Crystal & Symmetry & Method & Unit cell volume [Å³] & Number of atoms in the cell \\
\hline
Hg$_2$SSe & No. 186 & PBE & 231.3 & 8 \\